Calculated properties

Q: What does vdW-DF-C09 give for monoclinic LiAlAs₂O₇ (space group C2)?
A: The volume of the unit cell is 242.2 Å³ and the number of formula units Z is 2.

Q: What does PBEsol give for InGa2AlAs4 (space group R3m)?
A: The cell volume V (hexagonal axes) is 1155 Å³ and the number of atoms in the cell is 48.

Q: What does r²SCAN give for tetragonal RbKNb₂O₆ (rubidium potassium niobium oxide) (space group P4mm)?
A: The unit cell volume is 133.6 Å³ and the number of formula units Z is 1.

Q: What does r2SCAN+rVV10 give for cubic intermetallic Mo₃Ni (space group Pm3̄n)?
A: The unit-cell volume is 114.3 Å³ and the number of formula units Z is 2.

Task: estimate the r2SCAN+D3(BJ)-ATM result for rhombohedral CdZnO₂ (cadmium zinc oxide) (space group R3m).
Answer: cell volume (hexagonal axes) 165.4 Å³ and number of atoms in the cell 12

Q: What does PBEsol give for monoclinic ScIn₂GaN₄ (scandium indium gallium nitride) (space group Cm)?
A: The volume of the conventional unit cell is 225.4 Å³ and the number of formula units Z is 2.

Task: estimate the LDA result for trigonal SrCaNBr (space group P3̄m1).
Answer: volume of the unit cell (8 atoms) 167.8 Å³

Q: What does PBE give for tetragonal Rb₂UO₄ (rubidium monouranate) (space group I4/mmm)?
A: The unit cell volume is 273.6 Å³ and the number of formula units Z is 2.